Computed values

Task: estimate the r²SCAN result for Zn3Pb8F22 (Pc).
Answer: cell volume V 977.5 Å³ and number of formula units Z 2